- Na2Ag2HfSe4 (C2/m): r2SCAN hole mass along the b-axis 0.23 m_e, mh* (∥ a) 1.2 m_e, mh* (⊥ ab plane) 4.4 m_e
- CaCuSb (P63/mmc): r2SCAN with spin–orbit coupling (remark: The undoped crystal's own electrons and holes change the coefficient by 10 μV/K or more up to 10¹⁹ per cm³ at 300 K, up to 10²⁰ at 600 K and up to 10²⁰ at 900 K, and the second set's often at heavier doping and lower temperature too. Those values, of which some even have their sign reversed, hang on the overlap, and on giving electrons and holes the same relaxation time. r2SCAN can close a real gap. HSE06 gives these bands a gap of 0.11 eV) ratio of electrical conductivity to relaxation time at 300 K without doping 5.9 ×10¹⁸ per Ω m s, ratio of electrical conductivity to relaxation time at 600 K without doping 10 ×10¹⁸ per Ω m s, ratio of electrical conductivity to relaxation time at 900 K without doping 16 ×10¹⁸ per Ω m s
- LiCoCl3 (P21/m): HSE06 maximum absolute local magnetic moment on Co (atomic-sphere integration) 2.59 Bohr magnetons
- calcium ferrite (Pmmn): r2SCAN+U mh* (∥ a) 0.71 m_e, hole effective mass along the c axis 6.0 m_e
- NaSr3RhO6 (R-3c): r2SCAN strontium 4d density of states at the Fermi energy per eV per strontium atom 0.037, rhodium 4d density of states at the Fermi energy per eV per rhodium atom 0.98, oxygen 2p density of states at the Fermi energy per eV per oxygen atom 0.15
- K2HoBiS4 (P2/m): r2SCAN+rVV10 (remark: 4f levels left out) formation energy relative to the convex hull 0.0 meV atom⁻¹, density 4.64 g/cm3, ΔEf with SOC -1.541 eV per atom
- Ba2Pt6GeSi (C2/m): r2SCAN interband contribution to ε2 at 3 eV 13, interband contribution to ε2 at 5 eV 5.0
- SrZn2P2 (P-3m1), p-type transport: HSE06 with spin–orbit coupling S at carrier concentration 1e+18 cm⁻³ and T = 300 K 442 μV/K, S at carrier concentration 1e+19 cm⁻³ and T = 300 K 254 μV/K, S at carrier concentration 1e+20 cm⁻³ and T = 300 K 101 μV/K, S at carrier concentration 1e+21 cm⁻³ and T = 300 K 34 μV/K
- CeFeSi-type GdTiGe: r2SCAN average interband ε₂ between 800 and 2500 nm 20
- Ba2Au4Zn3Bi (P-4m2): r2SCAN barium 5d density of states at the Fermi energy per eV per barium atom 0.62, gold 5d density of states at the Fermi energy per eV per gold atom 0.077, zinc 3d density of states at the Fermi energy per eV per zinc atom 0.005, bismuth 6s density of states at the Fermi energy per eV per bismuth atom 0.044, bismuth 6p density of states at the Fermi energy per eV per bismuth atom 0.69
- I-42m Zr3GeO8 (101) covered by I-42d AgAlTe2 (101): r2SCAN+rVV10 work per unit area to separate the interface into two free surfaces 1.43 J/m2, smallest cross-interface atomic separation 1.74 Å, interface dipole barrier 1.45 eV
- Cd(SH)I (Pmn21): r2SCAN+rVV10 4d-projected electron count per Cd site in the occupied bands 10, occupied Cd 4d band center relative to the valence band maximum -7.95 eV, 1s-projected electron count per H site in the occupied bands 0.5, occupied H 1s band center relative to the valence band maximum -5.14 eV, 3p-projected electron count per S site in the occupied bands 4.9, occupied S 3p band center relative to the valence band maximum -3.02 eV
- Fe7O8 (P-1): r2SCAN+U bulk modulus K 156 GPa
- LaRu2GeAs (I4mm): optB86b-vdW DOS within ~0.2 eV of EF 0.460 states/eV per atom
- Pm-3m PdCu3 (111) covered by Pm-3m Ni3Ge (111): r2SCAN+rVV10 work per unit area to separate the interface into two free surfaces 3.81 J/m2, smallest cross-interface atomic separation 2.46 Å, ΔΦ (film relative to the substrate) -0.05 eV
- CsNaTe (P4/nmm), native Na interstitial (Na_{i}), in the growth regime where the defect forms most readily: r2SCAN+rVV10 with HSE06 band edges charge-state +1 formation energy (EF at the VB maximum) -1.25 eV, charge-state 0 formation energy (EF at the VB maximum) 1.58 eV
- Sc2IrPtIn4 (Amm2): r2SCAN ratio of absorption cross-section to particle volume for a small sphere suspended in water at wavelengths of 400 to 700 nm 13 μm²/μm³, ratio of absorption cross-section to particle volume for a small sphere suspended in water at wavelengths of 700 to 1350 nm 4.9 μm²/μm³
- Nb2O5 (111) covered by Ni (111): r2SCAN+rVV10 with HSE06 band edges n-type Schottky barrier 0.60 eV
- Sc5Ni2 (Ibam): r2SCAN average volume per atom 19 Å³ per atom
- LiGdO2 (P21/c): r2SCAN valence-band separation Ev1 − Ev2 within the VBM spin channel 0.00 eV
- Nb3Zn2 (I4/mmm): optB88-vdW DOS within ~0.2 eV of EF 0.874 states/eV per atom
- Ruddlesden-Popper Ba2ZrO4 (I4/mmm), neutral Ba-site vacancy (VBa), Ba-rich conditions: r2SCAN energy of formation 8.5 eV
- C21H12ClN3O (P-1): r2SCAN with spin–orbit coupling band gap Eg including spin-orbit coupling (r2SCAN) 2.34 eV
- CuCdAlTe3 (Cm), substitutional F on the Te site (FTe), 2a position (0.83, 0, 0.61), optimal growth conditions for forming this defect: r2SCAN+rVV10 with HSE06 band edges defect formation enthalpy with the Fermi energy at midgap 2.42 eV